{"compound": "V2CSn MAX phase", "method": "DFT (PBEsol)", "unit cell volume (8 atoms) [Å³]": 105.2}
{"compound": "K3Ag2AuAs2", "space_group": "P2_1/m", "method": "HSE06 hybrid DFT", "conventional cell volume [Å³]": 455.4, "number of formula units Z": 2}